First-principles data

Calculations on Bi₂AsP (R3m) with r2SCAN+rVV10 yield an electronic density of states N(E_F) with SO coupling of 0.14 per eV per atom.